Task: estimate the r²SCAN result for Y2Ga3Ge2 in C2/m.
Answer: states at the Fermi level per eV per atom of its element (Y 4d) 0.41, states at the Fermi level per eV per atom of its element (Ga 4s) 0.055, states at the Fermi level per eV per atom of its element (Ga 4p) 0.17, states at the Fermi level per eV per atom of its element (Ge 4s) 0.024 and states at the Fermi level per eV per atom of its element (Ge 4p) 0.16

Task: estimate the r²SCAN result for amorphous Ti38Zr62 (remark: a learned potential made the glass; some cells are partly ordered).
Answer: harmonic heat capacity (500 K) 0.328 J/(g K) and harmonic heat capacity (600 K) 0.329 J/(g K)

Q: What does HSE06+SOC give for valence-band holes in ZnTe in F-43m?
A: The Seebeck coefficient at 600 K (doping 1e+18 per cm³) is 545 μV/K, the Seebeck coefficient at 600 K (doping 1e+19 per cm³) is 348 μV/K, the Seebeck coefficient at 600 K (doping 1e+20 per cm³) is 167 μV/K and the Seebeck coefficient at 600 K (doping 1e+21 per cm³) is 56 μV/K.

Task: estimate the r2SCAN-L result for K2FeO6I in Fm-3m (remark: not the ground state).
Answer: computed gap between filled and empty levels 0.100 eV